Compound; Symmetry; Functional; Remark; Result
SrPd; Cmcm; r²SCAN + SOC; The undoped crystal's own electrons and holes change the coefficient by 10 μV/K or more up to 10²¹ per cm³ at 300 K, up to 10²¹ at 600 K and up to 10²¹ at 900 K, and the second set's often at heavier doping and lower temperature too. Those values, of which some even have their sign reversed, hang on the overlap, and on giving electrons and holes the same relaxation time; "σa/τ (undoped, 300 K) 65 ×10¹⁸ per Ω m s; σa/τ (undoped, 600 K) 70 ×10¹⁸ per Ω m s; σa/τ (undoped, 900 K) 77 ×10¹⁸ per Ω m s; undoped conductivity σ along lattice vector b divided by scattering time τ at 300 K 63 ×10¹⁸ per Ω m s; undoped conductivity σ along lattice vector b divided by scattering time τ at 600 K 76 ×10¹⁸ per Ω m s; undoped conductivity σ along lattice vector b divided by scattering time τ at 900 K 92 ×10¹⁸ per Ω m s"
BaAg₂TiSe₃S; No. 1; HSE06 + SOC; -; relaxation-time-normalized electrical conductivity of the undoped crystal at 900 K 0.0022 ×10¹⁸ per Ω m s